Computed values

AgZn4 (space group Immm) was studied in DFT-r2SCAN, where its partial DOS of Ag 4d states at E$_{F}$ per eV and Ag atom equals 0.032 and its partial DOS of Zn 3d states at E$_{F}$ per eV and Zn atom equals 0.006.